Simulation summary

tetragonal Ba<sub>2</sub>IrSnN (P4/mmm) by r²SCAN+rVV10 => mean Bader atomic volume of barium 26.7 Å3, mean Bader atomic volume of iridium 28.1 Å3, mean Bader atomic volume of tin 40.4 Å3, mean Bader atomic volume of nitrogen 13.1 Å3
trigonal Cs<sub>2</sub>LiNiBr<sub>6</sub> (P-3m1) by r²SCAN+U+rVV10 => V<sub>zz</sub>(Br) 32.1 ×10²¹ V/m², (V<sub>xx</sub> − V<sub>yy</sub>)/V<sub>zz</sub> at the Br site 0.11, unsigned quadrupole coupling constant (QCC) of Br 240 MHz, highest NQR transition frequency for Br 120 MHz
monoclinic CuInMo<sub>2</sub>O<sub>8</sub> (C2/c) by r2SCAN meta-GGA => b-axis electron effective mass 1.4 m0, effective electron mass at 38° to the a* axis 1.4 m0, effective electron mass at 38° to the c direction 4.7 m0
Ba2GeTe2S2 (P21/m) by r²SCAN+rVV10 => phonon free energy at 50 K 25 meV/atom, phonon free energy at 100 K 18 meV/atom, phonon free energy at 200 K -9 meV/atom, phonon free energy at 298 K -46 meV/atom, phonon free energy at 600 K -205 meV/atom, phonon free energy at 1000 K -475 meV/atom
hexagonal YAg<sub>2</sub>In (P6<sub>3</sub>/mmc) by r2SCAN meta-GGA => wavelength of the dip in R(λ) 710 nm, reflectivity at the dip wavelength 38 %
triclinic C<sub>6</sub>Al<sub>2</sub>Cl<sub>10</sub>N<sub>2</sub>S<sub>4</sub> (P-1), at 4.5 GPa by HISS => computed band gap 1.75 eV
P41212 Ti5Si4(001) on P63/mmc Ta4AlC3(0001) by r²SCAN+rVV10 => work per unit area to separate the interface into two free surfaces 3.75 J/m^2, shortest nearest-neighbour distance across the interface 2.46 Å, ΔΦ (Ti<sub>5</sub>Si<sub>4</sub> relative to Ta<sub>4</sub>AlC<sub>3</sub>) -0.54 eV
monoclinic BiTeS (C2/m) by HSE06 with spin–orbit coupling => σ/τ (undoped, best-conducting axis, 300 K) 13 ×10¹⁸ per Ω m s, σ/τ (undoped, best-conducting axis, 600 K) 23 ×10¹⁸ per Ω m s, σ/τ (undoped, best-conducting axis, 900 K) 39 ×10¹⁸ per Ω m s, second-highest principal conductivity over scattering time at 300 K without doping 4.2 ×10¹⁸ per Ω m s, second-highest principal conductivity over scattering time at 600 K without doping 6.7 ×10¹⁸ per Ω m s, second-highest principal conductivity over scattering time at 900 K without doping 9.7 ×10¹⁸ per Ω m s
orthorhombic V<sub>2</sub>CuGa (Pmmm) by r2SCAN meta-GGA => resistivity–mean free path product along the worst axis 22.7 ×10⁻¹⁶ Ω m²
monoclinic PbCd<sub>2</sub>ZnSe<sub>4</sub> (Pm), +2.4% biaxial strain in the (001) plane, other dimensions held by HSE06 hybrid DFT => computed lowest direct band-gap energy E<sub>dir</sub> 1.962 eV, strain energy per atom 7.755 meV/atom, avg. in-plane stress (+ = tension) 1.724 GPa
tetragonal MoO<sub>3</sub> (P4/nmm) by HSE06 with spin–orbit coupling => intrinsic S<sub>aa</sub>(600 K) -515 μV/K, intrinsic S<sub>aa</sub>(900 K) -354 μV/K, intrinsic S<sub>cc</sub>(600 K) 34 μV/K, intrinsic S<sub>cc</sub>(900 K) 286 μV/K
tetragonal Ti<sub>4</sub>N<sub>5</sub> (I4/m) by r²SCAN with the coupling to phonons => Sommerfeld coefficient γ (r2SCAN, SOC-corrected where applicable) 9.39 mJ/(mol K²)
Rb2CeCuCl8 (P-1) by r²SCAN+rVV10 => energy above the convex hull 61 meV/atom, cohesive energy 3.64 eV/atom, density ρ 3.02 g/cm3
SrYIn4O8 (R3m) by r2SCAN meta-GGA => compression modulus 127 GPa
BaAl2Ga2O7 (P63/m), at 4.5 GPa by MACE-MPA-0 (machine-learned potential) => compression modulus 158 GPa
C14H12B2O4 (P21/c) by r²SCAN+rVV10 => energy above the convex hull 229 meV/atom, cohesive energy 5.38 eV/atom, density ρ 1.45 g/cm3